Calculated properties

Calculations on La8Pd2Se2S3O (C2/m) with DFT (PBEsol) yield a unit cell volume of 794.7 Å³, a number of atoms in the cell of 32 and a volume per atom of 24.83 Å³. Calculations on B2 FeSi with r2SCAN meta-GGA yield a volume of the unit cell of 20.28 Å³, a number of formula units Z of 1 and a volume per atom of 10.14 Å³. With DFT-LDA, we obtain for WTi2S5Te (P3m1) a volume of the conventional unit cell of 164.6 Å³ and a number of atoms in the cell of 9. With DFT-LDA, we obtain for fluorite CaF2 a unit cell volume (Z = 4) of 151.5 Å³. Calculations on Cl2O (I4_1/amd) with r2SCAN+rVV10 yield a cell volume of 503.3 Å³, a number of atoms in the cell of 24 and a volume per atom of 20.97 Å³. Calculations on face-centered cubic Au with r2SCAN meta-GGA yield a cell volume V of 70.14 Å³ and a number of atoms in the cell of 4. With r2SCAN meta-GGA, we obtain for Ru2PtCuAl4 (C222) a volume of the unit cell of 218.3 Å³, a number of formula units Z of 2 and a volume per atom of 13.65 Å³. With r2SCAN+U+rVV10, we obtain for CrVTeBr3 (Ima2) a volume of the conventional unit cell (24 atoms) of 631.0 Å³. With r2SCAN-L, we obtain for YPd2ZnGa2 (P-3m1) a unit cell volume (6 atoms) of 106.2 Å³ and a volume per atom of 17.70 Å³. Calculations on MnPt2Ga (Fm-3m) with HSEsol yield a conventional cell volume (Z = 4) of 233.2 Å³. Calculations on CaGa2 (P6/mmm) with PET-OMat-S (machine-learned potential) (remark: doubtful: it relaxed to a cell whose proportions differ from the given one's by over 8%) yield a unit cell volume of 71.12 Å³ and a number of atoms in the cell of 3. With rev-vdW-DF2, we obtain for Hf3SSe2Te3 (R3) a volume of the conventional unit cell (hexagonal axes, 27 atoms) of 728.0 Å³ and a volume per atom of 26.96 Å³.